{"formula": "KC3O4N3", "sg": "C2/m, No. 12", "xc": "HSE06+SOC", "intrinsic σ/τ at 900 K [×10¹⁸ per Ω m s]": 0.00029}